First-principles data

With r2SCAN+rVV10, we obtain for Ra3Ga2O5Br2 (I4/mmm, No. 139) a magnetic moment per formula unit of 0.00 μB. With r2SCAN meta-GGA, we obtain for Cd2NiO4 (Fd-3m, No. 227) (remark: the magnetic order is undecided) a magnetic moment per formula unit of 4.00 μB. Calculations on NiCO3 (R-3c) with PBE+D3 (remark: D3 may have made this false; in its own antiferromagnetic order) yield a magnetic moment per formula unit of 0.00 μB. Calculations on LaIrGa2 (Cmcm, No. 63) with r2SCAN meta-GGA yield a magnetic moment per formula unit of 0.00 μB. Calculations on praseodymium oxytelluride (Pr2O2Te) (I4/mmm, No. 139) with MS-B86bl (remark: other calculations of this phase find no net moment) yield a magnetic moment per formula unit of 4.0 μB. With r2SCAN+rVV10, we obtain for Sn3W4S11 (P3, No. 143) a magnetic moment per formula unit of 0.00 μB. Calculations on Sc2SbTe3 (Cm) with r2SCAN+rVV10 yield a magnetic moment per formula unit of 0.00 μB. With r2SCAN meta-GGA, we obtain for spinel CdRh2O4 a magnetic moment per formula unit of 0.00 μB. With r2SCAN meta-GGA, we obtain for TlCu2VO4 (P-421c) a magnetic moment per formula unit of 0.00 μB. With r2SCAN meta-GGA, we obtain for CeIrGeO (P4/nmm, No. 129) (remark: the magnetic order is undecided) a magnetic moment per formula unit of 0.77 μB. Calculations on NaIr4Sb12 (Im-3) with r2SCAN meta-GGA yield a magnetic moment per formula unit of 0.00 μB. Calculations on Mn2Zn5 (C2/c, No. 15) with r2SCAN meta-GGA yield a magnetic moment per formula unit of 0.00 μB.